Calculated properties

Q: What does r²SCAN give for the (130) surface of Cr3GeC in Cmcm?
A: The surface energy is 1.51 J/m2.

Q: What does r²SCAN+rVV10 give for a (10-2)-oriented Bi3SbS6 surface in P2_1/m (S termination above SbS)?
A: The surface energy is 0.29 J/m2.

Task: estimate the r²SCAN+rVV10 result for a (0001)-oriented Bi6Na5Te12 surface in P-3m1.
Answer: surface energy 0.19 J/m2

Q: What does BEEF-vdW give for a (11-20)-oriented AlYCO surface in P6_3mc (d_slab = 6.9 Å) (remark: doubtful: it includes the strain energy of another functional's geometry)?
A: The surface energy is 1.65 J/m2.

Task: estimate the r²SCAN+U result for a (111)-oriented Cs3CoN6O12 surface in Fm-3 (half a layer of Cs termination above 3 O).
Answer: surface energy 0.21 J/m2

Q: What does r²SCAN+rVV10 give for a (10-10)-oriented In3Ir2Ba surface in P6/mmm (remark: perhaps lowered by a distortion)?
A: The surface energy is 0.93 J/m2.

Q: What does r²SCAN give for a (100)-oriented surface of barium monoferrite (Fe2BaS4) in I4/m (S termination above S and BaFe2)?
A: The surface energy is 0.24 J/m2.

Q: What does r²SCAN give for a (100)-oriented CaS3 surface in P-42_1m?
A: The surface energy is 0.34 J/m2.